Calculated properties

Compound & Symmetry & Case & Method & Remark & Result \\
\hline
rock-salt MnO & Fm-3m & - & r²SCAN with spin–orbit coupling & - & magnetic anisotropy constant -1.95 MJ/m³; magnetic anisotropy energy -0.27 meV per magnetic atom \\
Sc$_{6}$GaSn$_{2}$ & P$\bar{6}$2m & - & r2SCAN & - & computed band gap with spin-orbit coupling 0.00 eV \\
Zr$_{3}$O & R$\bar{3}$c & (11$\bar{2}$3)-oriented surface & r2SCAN & - & surface energy 1.82 J/m² \\
sodium hexafluoroplumbate & P4$_{2}$/mnm & - & r2SCAN & - & mean Bader basin volume (Na) 8.2 Å³; mean Bader basin volume (Pb) 13.1 Å³; mean Bader basin volume (F) 17.5 Å³ \\
C$_{18}$H$_{12}$N$_{6}$O$_{4}$Zn & C2 & - & r²SCAN+rVV10 & - & hole mass (along a) 5.4 m_e; hole mass (along b) 10 m_e; hole mass (normal to the ab plane) 15 m_e \\
KSb & P2$_{1}$/c & C replacing Sb, site 4e at 0.32 0.6 0.29 & HSE06 & - & transition level above valence band (+1/0) 0.40 eV; transition level below conduction band (+1/0) 0.83 eV; transition level above valence band (0/-1) 1.09 eV; transition level below conduction band (0/-1) 0.14 eV \\
Y$_{3}$Co$_{4}$As$_{4}$ & Immm & - & PBEsol+DMFT & - & largest lasting moment of a d shell in the paramagnet 0.290 μB; largest instantaneous moment of a d shell 1.432 μB; mass enhancement of the quasiparticles 1.417 \\
NaLiRuF$_{6}$ & C2/c & Mössbauer signal from 99Ru nuclei & r2SCAN & - & isomer shift against Ru metal (Ru) -0.32 mm/s; quadrupole coupling (Ru) 1.76 mm/s; field gradient Vzz (Ru) 22.8 ×10²¹ V/m²; field gradient's asymmetry (Ru) 0.36 \\
zinc blende indium phosphide & - & complex of Cd replacing In and Zn replacing In & r2SCAN & - & binding energy (positive if they attract) (Cd_In(-1) + Zn_In(-1) → Cd_In–Zn_In(-2)) -0.28 eV \\
quasi-skutterudite Ca$_{3}$Rh$_{4}$Sn$_{13}$ & - & - & r2SCAN & - & energy of formation -0.49 eV per atom \\
BaCaMgAsP & Cmc2$_{1}$ & at 600 K & r²SCAN+rVV10 & - & lattice thermal conductivity within one 100 nm grain (a) 1.5 W/(m K); lattice thermal conductivity within one 100 nm grain (b) 0.79 W/(m K); lattice thermal conductivity within one 100 nm grain (c) 1.1 W/(m K) \\
La$_{3}$InO$_{6}$ & Cmc2$_{1}$ & La-on-In antisite defect & r²SCAN with HSE06 band edges & further charges may be stable & unpaired electrons (charge +1) 1; unpaired electrons (charge 0) 0.00; unpaired electrons (charge -2) 0.00 \\
Ti2AuAl2 & P4/mbm & - & r2SCAN & - & interband ε2 (0.5 eV) 41; interband ε2 (0.75 eV) 38; interband ε2 (1 eV) 28; interband ε2 (1.25 eV) 25; interband ε2 (1.5 eV) 26; interband ε2 (2 eV) 23 \\
SiAsTe$_{3}$ & R$\bar{3}$ & (10$\bar{1}$4)-oriented surface, top layer Te, then AsTe and Si, from the bulk band edges & r²SCAN+rVV10 & - & surface ionization energy 4.96 eV \\
Hf3Co2Pd2Si5 & Pmm2 & - & PBEsol & - & energy of formation -0.64 eV per atom \\
In$_{7}$GaO$_{12}$ & C2/c & F replacing O, site 8f at 0.13 0.37 0.04 & HSE06 & - & transition level above valence band (+1/0) 2.63 eV; transition level below conduction band (+1/0) 0.02 eV \\
Zr$_{2}$MoIr & P4/mmm & - & r2SCAN & - & electrons per atom (filled shells, Zr 4d) 3.0; band centre from the Fermi level (filled shells, Zr 4d) -2.30 eV; electrons per atom (filled shells, Mo 4d) 5.4; band centre from the Fermi level (filled shells, Mo 4d) -1.49 eV; electrons per atom (filled shells, Ir 5d) 7.9; band centre from the Fermi level (filled shells, Ir 5d) -3.23 eV \\
Y$_{2}$Ru$_{3}$Si & R$\bar{3}$m & - & r2SCAN & - & electrons per atom (filled shells, Y 4d) 2.1; band centre from the Fermi level (filled shells, Y 4d) -2.42 eV; electrons per atom (filled shells, Ru 4d) 7.4; band centre from the Fermi level (filled shells, Ru 4d) -2.35 eV; electrons per atom (filled shells, Si 3p) 2.8; band centre from the Fermi level (filled shells, Si 3p) -3.77 eV \\
TiCuGa & Imma & - & r2SCAN & - & permittivity at 633 nm (ε1) -2.2; permittivity at 633 nm (ε2) 17 \\
amorphous silicon boron oxynitride (Si$_{0.95}$B$_{0.05}$O$_{0.067}$N$_{1.272}$) & - & - & r²SCAN+rVV10 & a learned potential made the glass & harmonic heat capacity (500 K) 0.964 J/(g K); harmonic heat capacity (600 K) 1.04 J/(g K) \\
Hf$_{2}$ZrTi$_{3}$Al$_{6}$ & C2/m & - & WC & doubtful: it includes the strain energy of another functional's geometry & energy of mixing from HfTiAl2 and ZrTiAl2 in the P4/mmm structure 0.099 meV/atom \\
MgP$_{2}$ & Cmce & - & r2SCAN & - & nearest neighbours (P–P) 2.20 Å; nearest neighbours (Mg–P) 2.63 Å \\
CsMgAs & P4/nmm & - & PET-OMAD-S (machine-learned potential) & - & shear modulus (Hill average) 15.49 GPa; Young's modulus (Hill average) 37.61 GPa; elastic constant C11 54.64 GPa; elastic constant C12 9.26 GPa; elastic constant C13 13.28 GPa; elastic constant C33 26.00 GPa \\
YSc$_{2}$InO & P4/mmm & - & r2SCAN & - & states at the Fermi level per eV per atom of its element (Y 4d) 0.94; states at the Fermi level per eV per atom of its element (Sc 3d) 1.13; states at the Fermi level per eV per atom of its element (In 5s) 0.002; states at the Fermi level per eV per atom of its element (In 5p) 0.062; states at the Fermi level per eV per atom of its element (O 2p) 0.071 \\
potassium chlorite & Cmcm & - & r2SCAN & - & hole mass (along a) 1.7 m_e; hole mass (along b) 1.9 m_e; hole mass (along c) 2.2 m_e \\
RuAsTe & P2$_{1}$/c & at 300 K & r2SCAN & - & frequency below which heat is carried (50%) 73 cm-1; frequency below which heat is carried (90%) 166 cm-1 \\
TiTa$_{4}$ & R$\bar{3}$m & - & r2SCAN & the magnetic order is undecided & net moment 0.11 μB per atom \\
Zr$_{3}$Mn$_{2}$Pt & P4/mmm & - & r2SCAN & - & plasma frequency 3.75 eV; rms Fermi velocity 3.18 ×10⁵ m/s; resistivity times mean free path 11.9 ×10⁻¹⁶ Ω m²; lowest plasma frequency 1.40 eV; highest plasma frequency 4.49 eV; resistivity times mean free path along best axis 8.41 ×10⁻¹⁶ Ω m² \\
Cs$_{3}$(B$_{12}$H$_{12}$)At & R$\bar{3}$m & - & r²SCAN shifted to the HSE06 gap & - & onset of direct absorption at 1 per μm 5.23 eV; computed onset above band gap 0.08 eV; onset of direct absorption at 10 per μm 5.98 eV; direct absorption at 589 nm 0.00 per μm; efficiency of an ideal solar cell 0.5 μm thick by direct absorption 0.0 % \\
RuB2 & Pmmn & - & PBEsol+DMFT & - & largest lasting moment of a d shell in the paramagnet 0.000 μB; largest instantaneous moment of a d shell 1.504 μB; mass enhancement of the quasiparticles 1.074 \\
Mg$_{2}$Hg$_{2}$SSe$_{3}$ & P3m1 & - & LDA+SOC & - & energy of formation -0.74 eV per atom \\
Fe$_{5}$Pt & Cmmm & - & r2SCAN & - & plasma frequency 6.08 eV; rms Fermi velocity 6.83 ×10⁵ m/s; resistivity times mean free path 11.0 ×10⁻¹⁶ Ω m²; lowest plasma frequency 5.94 eV; highest plasma frequency 6.15 eV; resistivity times mean free path along best axis 10.4 ×10⁻¹⁶ Ω m² \\